First-principles data

Zr₂Fe₂In (Cmmm, orthorhombic) by DFT-r2SCAN -> stiffness coefficient c11 124 GPa, stiffness coefficient c12 91.2 GPa, stiffness coefficient c13 97.2 GPa, stiffness coefficient c22 193 GPa, stiffness coefficient c23 67.3 GPa, stiffness coefficient c33 143 GPa